DFT results

compound	symmetry	theory	mean atoms-in-molecules (AIM) charge on Tb [e]	mean atoms-in-molecules (AIM) charge on Co [e]	mean atoms-in-molecules (AIM) charge on Si [e]
orthorhombic terbium cobalt silicide (TbCoSi)	Pnma, No. 62	r2SCAN meta-GGA	1.41	-0.64	-0.77